Calculated properties

cubic Al3Co2Si (space group No. 227) by r2SCAN meta-GGA -> field gradient Vzz (Co) 1.27 ×10²¹ V/m², field gradient's asymmetry (Co) 0.00, quadrupole coupling size (Co) 12.9 MHz, highest NQR line (Co) 2.77 MHz, field gradient Vzz (Al) -2.60 ×10²¹ V/m², field gradient's asymmetry (Al) 0.33
monoclinic RhPb2F7 (space group No. 14) by r2SCAN meta-GGA -> elastic constant (C11) 80.8 GPa, elastic constant (C12) 50.9 GPa, elastic constant (C13) 45.3 GPa, elastic constant (C22) 81.2 GPa, elastic constant (C23) 54.3 GPa, elastic constant (C33) 67.4 GPa
tetragonal Al4Nb2Dy (space group No. 139) by MACE-MPA-0 (machine-learned potential) -> lowest optical phonon at the zone centre (negative if imaginary) 84.14 cm⁻¹
monoclinic ZrCr4N5 (space group No. 12), H at an interstitial site by r2SCAN meta-GGA -> binding energy of one added H atom -2.22 eV, volume that one added H atom takes up 5.6 Å³, change of the cell's net moment with one H atom added 0.19 μB
K6InF12 (space group R-3) by r2SCAN meta-GGA -> volume 19.0 Å³/atom
monoclinic Tl3Y2LaS3TeSe2 (space group No. 8) by GGA-PBEsol -> longitudinal speed of sound in a polycrystal 3.293 km/s, transverse speed of sound in a polycrystal 1.819 km/s, elastic Debye temperature 197.8 K
wurtzite GaN, vacancy on the Ga sublattice paired with S replacing N by HSE06 hybrid DFT (remark: S_N–v_Ga can rearrange into a lower defect; another spin is within 0.1 eV) -> net spin moment (charge +1) 3 μB
orthorhombic Nb5Ta7 (space group No. 65) by r2SCAN meta-GGA -> width of hyperbolic range 0.00 eV, mean interband ε2 from 800 to 2500 nm 12
CuCo4AlSe8 (space group F-43m) by r2SCAN meta-GGA -> strongest infrared line 354 cm-1, strongest infrared line's intensity 769 km/mol, total infrared intensity 847 km/mol, highest polar longitudinal frequency 358 cm-1
InWO4 (space group Cmmm), neutral In vacancy, In-rich by r²SCAN+U -> change of net moment -3 μB
rhombohedral Cr3V3Ge2 (space group No. 155) by r2SCAN meta-GGA -> magnetisation 0.074 T, spin polarisation at Fermi level 31 %
trigonal InPd9Sb2 (space group No. 164) by GGA-PBEsol -> lowest optical phonon at the zone centre (negative if imaginary) 27.05 cm⁻¹
ThCo5 (space group P6/mmm) by r2SCAN meta-GGA -> field gradient Vzz (Th) 15.2 ×10²¹ V/m², field gradient's asymmetry (Th) 0.00, quadrupole coupling size (Th) 1146 MHz, highest NQR line (Th) 344 MHz
tetragonal SnHgK2Se4 (space group No. 121), at 300 K by r²SCAN+rVV10 -> median free path (heat carriers) 10 nm, median speed (heat carriers) 1.5 km/s, median lifetime (heat carriers) 5.8 ps
Pt2Si (space group I4/mmm), +1% uniaxial strain along [110] by HSE06 hybrid DFT -> calculated band gap 0.00 eV
monoclinic VTiCa2O6 (space group No. 14) by r²SCAN+U -> field gradient Vzz (Ca) -2.11 ×10²¹ V/m², field gradient's asymmetry (Ca) 0.43, quadrupole coupling size (Ca) 2.08 MHz, highest NQR line (Ca) 0.437 MHz, field gradient Vzz (Ti) 3.91 ×10²¹ V/m², field gradient's asymmetry (Ti) 0.13